DFT results

Ta2MoAsP2 in No. 38 | PET-MAD-S 1.6 (machine-learned potential) | formation energy per atom: -0.75 eV/atom
Bi14WO24 in I4/m | r2SCAN meta-GGA | Fermi-level density of states g(EF) in the presence of SOC: 0.21 per eV per atom
Ca3Cd2O5 in No. 12 | HSE06 hybrid DFT | calculated VBM–CBM gap: 3.10 eV
Co3Zn5 in No. 65 | r2SCAN meta-GGA | reflectance trough wavelength: 620 nm | reflectance R(λ_dip): 45 %
NdNiSi2 in No. 63 | r2SCAN meta-GGA | bulk modulus K: 123 GPa
Pd2GaSb in No. 14 | r2SCAN meta-GGA | unsigned quadrupole coupling constant (QCC) of Sb: 126 MHz | position of the highest-frequency peak in the antimony NQR spectrum: 36.2 MHz
SnGa4Te7 in No. 7 | HSE06 hybrid DFT | calculated VBM–CBM gap: 1.77 eV
antiperovskite Mg3BiN | r2SCAN meta-GGA (remark: without LO-TO splitting) | ω_max(Γ): 418 cm⁻¹
MoSe2(0001)/cubic CdSe(111)A heterostructure | r2SCAN+rVV10 with HSE06 band edges | Ev(MoSe2) - Ev(CdSe): 0.93 eV | Ec(MoSe2) - Ec(CdSe): 0.94 eV
ordered WS0.5Se1.5 in No. 25 | rVV10 | density: 8.514 g/cm^3 | nearest-neighbor distance averaged over all atoms: 2.527 angstrom | cell length a: 3.316 angstrom | b-axis length: 13.04 angstrom | cell length c: 5.741 angstrom | mean distance between the tungsten site and the 6 closest atoms: 2.540 angstrom
Y6AsN2S2 in No. 12 | r2SCAN meta-GGA | shortest Y–N distance: 2.48 angstrom | shortest Y–S distance: 2.69 angstrom | shortest Y–As distance: 2.73 angstrom
amorphous Si55Y36Mg9 oxide | r2SCAN+rVV10 (remark: a learned potential made the glass) | electronic dielectric constant εel: 2.90 | static dielectric constant ε0: 9.23
FeCoSi2 in P21, (100) surface | r2SCAN meta-GGA | surface formation energy: 2.22 J m⁻²
Ru2Si(100) on Nb4AlC3(0001) | r2SCAN+rVV10 | ideal work of separation: 5.31 J m⁻² | minimum interfacial distance: 2.40 angstrom | contact potential difference Φ(Ru2Si) − Φ(Nb4AlC3): -0.01 eV
La2Cl5 in No. 11 | r2SCAN+rVV10 | max. phonon frequency: 261 cm⁻¹ | highest Γ-point LO phonon wavenumber: 248 cm⁻¹ | average phonon wavenumber: 152 cm⁻¹ | Debye temperature from the first moment of the phonon density of states: 292 K | max. phononic bandgap width: 9 cm⁻¹ | E_ZPE: 28.3 meV per atom
β-manganese monoboride, neutral manganese-site vacancy, in the manganese-rich limit | r2SCAN meta-GGA | defect formation enthalpy ΔHf: 2.96 eV
H-LaBO3 in P21/m | r2SCAN meta-GGA | average phonon frequency of the La atoms: 132 cm⁻¹ | average phonon frequency of the B atoms: 907 cm⁻¹ | average phonon frequency of the O atoms: 456 cm⁻¹
ordered Hf0.5Zr1.5AlC in No. 156, neutral native carbon interstitial, 32 atoms per supercell, pure elements as reference | DFT-LDA (remark: doubtful: it includes the strain energy of another functional's geometry) | defect formation enthalpy ΔHf: 0.88 eV
Ca4SnTe5 in No. 139 | HSE06 hybrid DFT | formation energy per atom: -1.52 eV/atom
Gd3In5O12 in No. 230 | r2SCAN meta-GGA | unsigned quadrupole coupling constant (QCC) of O: 2.93 MHz | position of the highest-frequency peak in the oxygen NQR spectrum: 0.817 MHz
β-carborundum, iron dopant on a silicon site, in the growth environment that most promotes this defect | r2SCAN with HSE06 band edges | charge-state +2 formation energy (EF at the VB maximum): 1.81 eV | charge-state +1 formation energy (EF at the VB maximum): 2.24 eV | charge-state 0 formation energy (EF at the VB maximum): 3.25 eV | charge-state -1 formation energy (EF at the VB maximum): 4.80 eV | charge-state -2 formation energy (EF at the VB maximum): 8.01 eV
Er3GaS6 in No. 36, temperature: 300 K | r2SCAN meta-GGA | ω at 50% κph accumulation: 38 cm⁻¹ | ω at 90% κph accumulation: 88 cm⁻¹
VB2O4 in No. 15, (100) slab, top layer B, then O, from the bulk band edges | HSE06 hybrid DFT | VBM depth below vacuum: 5.36 eV
Mg3ZnSTe3 in Pmm2 | r2SCAN meta-GGA | ⟨ε∞⟩: 5.336 | orientationally averaged refractive index in the long-wavelength limit: 2.310
Ca3PtO6 in No. 148 | r2SCAN meta-GGA | √⟨u²⟩ per Cartesian component for Ca at 0 K: 0.047 angstrom | √⟨u²⟩ per Cartesian component for Pt at 0 K: 0.027 angstrom | √⟨u²⟩ per Cartesian component for O at 0 K: 0.057 angstrom
AuAl in P213, on the lattice of PtAl | HISS | density of states within about 0.2 eV of the Fermi energy: 0.153 states/eV per atom
AgIrS2 in No. 166 | HSE06 hybrid DFT | calculated VBM–CBM gap: 1.84 eV
RbBiCrCl6 in C2 | r2SCAN+U+rVV10 | effective hole mass 18° away from the [10−1] direction: 5.1 m0 | effective hole mass 18° away from the [101] direction: 36 m0
Ta5Ga2As in Fmmm | r2SCAN meta-GGA | ratio of absorption cross-section to particle volume for a small sphere suspended in water at wavelengths of 400 to 700 nm: 12 μm²/μm³ | ratio of absorption cross-section to particle volume for a small sphere suspended in water at wavelengths of 700 to 1350 nm: 4.5 μm²/μm³
MgAu4 in No. 87 | r2SCAN meta-GGA | (ρλ)_max (worst transport axis): 10.4 ×10⁻¹⁶ Ω m²
BaIrV2O8 in P-3 | HSE06 hybrid DFT | calculated VBM–CBM gap: 1.27 eV
SrPt2AlGe in No. 129 | r2SCAN meta-GGA | n(Pt 5d) per atom summed over filled states: 9.1 | Pt 5d-band center vs. EF (occupied states): -3.79 eV | n(Al 3p) per atom summed over filled states: 2.2 | Al 3p-band center vs. EF (occupied states): -3.49 eV | n(Ge 4s) per atom summed over filled states: 1.6 | Ge 4s-band center vs. EF (occupied states): -9.16 eV